Simulation summary

| Crystal | Space group | Case | Method | Remark | Result |
|---|---|---|---|---|---|
| Fe2In2O7 | Fd-3m, no. 227 | - | r2SCAN+U | - | second-order elastic constant C11 337 GPa; second-order elastic constant C12 128 GPa; second-order elastic constant C44 32.6 GPa |
| PbSi5Se8 | C2/m | - | HSE06 | - | average DOS within approximately ±0.4 eV of the Fermi level 0.227 states/eV per atom |
| BaHg2 | P6/mmm, no. 191 | - | r2SCAN | - | E_form -0.58 eV atom⁻¹ |
| perovskite SrCeO3 | - | valence-band holes | r2SCAN+SOC | - | maximum PF/τ at 300 K 14 ×10¹⁰ W/(m K² s); maximum PF/τ at 600 K 27 ×10¹⁰ W/(m K² s) |
| Al2CO | R-3m, no. 166 | - | HSE06 | - | computed Eg 1.77 eV |
| monoclinic Ag2SiS3(001) on a cubic InSb(100) substrate | - | - | r2SCAN+rVV10 | - | ideal work of separation 0.90 J/m2; minimum interfacial distance 2.65 Å; interface dipole (ID) 0.07 eV |
| ZrCrSi | Pnma, no. 62 | - | r2SCAN | - | second-order elastic constant C11 256 GPa; second-order elastic constant C12 95.1 GPa; second-order elastic constant C13 52.2 GPa; second-order elastic constant C22 163 GPa; second-order elastic constant C23 85.7 GPa; second-order elastic constant C33 257 GPa |
| CsAmTe4 | P4/nbm, no. 125 | - | r2SCAN+rVV10 | - | atomic volume 37.8 Å³ per atom |
| PuOs2 | P63/mmc, no. 194 | - | r2SCAN | doubtful | magnetic moment 1.36 μB/atom |
| Li3SbSe3S | Cm, no. 8 | - | PBEsol | doubtful | me* 0.68 mₑ |
| CaGaGe | Imm2, no. 44 | - | r2SCAN | - | ρλ product along the least favorable axis 52.0 ×10⁻¹⁶ Ω m² |
| MgZrPd2 | P4/mmm, no. 123 | neutral missing Pd atom, supercell size: 32 atoms, reference: pure elements | PBEsol | - | defect formation enthalpy ΔHf 1.84 eV |